Computed values

Within r2SCAN meta-GGA, Ba4Y3AgAl4O15 (space group P3m1) is found to have a net magnetization of 0.0 μB/atom.
Within r2SCAN+rVV10, Fr2Rh3Se4 (space group Fmmm) is found to have a net magnetization of 0.0 μB/atom.
Within r2SCAN+rVV10, CaCuSb (space group P6_3/mmc) is found to have a net magnetization of 0.0 μB/atom.
Within r2SCAN+rVV10, Li2CeThTe4 (space group P2/m) is found to have a net magnetization of 0.0 μB/atom.
Within TPSS, Sc3Ti3FeBi2 (space group P-62m) is found to have a net magnetization of 0.3 μB/atom.
Within r2SCAN meta-GGA, Na3Np3PuS8 (space group R-3m) is found to have a net magnetization of 1.1 μB/atom.
Within r2SCAN meta-GGA, Zr3Fe (space group Pnma) is found to have a net magnetization of 0.0 μB/atom.
Within r2SCAN meta-GGA, Ca2CoCu3Ge4 (space group P-4m2) is found to have a net magnetization of 0.0 μB/atom.